DFT results

Q: What does r2SCAN give for intermetallic Hf2Ir (I4/mcm, No. 140)?
A: The unit-cell volume is 238.0 Å³ and the number of atoms in the cell is 12.

Q: What does PET-OMAD-S+D3(BJ) (machine-learned potential) give for C7H6FN3O4S2 (P1, No. 1)?
A: The unit-cell volume is 251.1 Å³, the number of formula units Z is 1 and the volume per atom is 10.92 Å³.

Task: estimate the r2SCAN result for KBC4N4 (I4_1/a, No. 88).
Answer: unit-cell volume (Z = 4) 693.6 Å³ and volume per atom 17.34 Å³

Task: estimate the optB86b-vdW result for Li3HoSb2 (lithium holmium antimonide) (P-3m1, No. 164).
Answer: unit-cell volume 124.4 Å³ and number of atoms in the cell 6

Task: estimate the LDA result for intermetallic BaCaLi2Zn2 (P-3m1, No. 164).
Answer: unit-cell volume 147.5 Å³ and number of formula units Z 1

Task: estimate the WC result for Ta2AuMg (Pmmm).
Answer: unit-cell volume (4 atoms) 70.06 Å³

Q: What does r2SCAN give for intermetallic CeNiGa2 (Cmcm, No. 63)?
A: The unit-cell volume is 302.4 Å³ and the number of atoms in the cell is 16.

Q: What does PBE give for K6O(O2)2 (C2/m, No. 12)?
A: The unit-cell volume (22 atoms) is 456.5 Å³ and the volume per atom is 20.75 Å³.